First-principles data

| formula | space group | method | remark | result |
|---|---|---|---|---|
| magnesium titanium nitride (MgTi₅N₆) | #12 | r²SCAN | - | cell volume (Z = 2) 227.8 Å³ |
| hafnium cobalt nickel silicide (Hf₂CoNiSi₂) | #160 | GGA-PBEsol | - | cell volume (hexagonal axes, 18 atoms) 281.7 Å³ |
| Cd₄SSeTe₂ | #25 | rVV10 | doubtful: two programs disagree under rVV10 | cell volume (8 atoms) 215.4 Å³; volume per atom 26.92 Å³ |
| Sc4C2As | Cmcm | GGA-PBEsol | - | cell volume (28 atoms) 438.2 Å³; volume per atom 15.65 Å³ |